First-principles data

According to r2SCAN+rVV10, K2Ba3Hf2O5ClF5 (P4mm) has a minimum splitting between the top two valence bands near the VBM of 0.27 eV, an effective hole mass m$_{h}$* along the direction of smallest mass of 1.22 mₑ, an energy separation between the VBM and the opposite-spin valence band edge of 0.00 eV and a vertical energy spacing from the valence band edge to the next band below of 0.27 eV.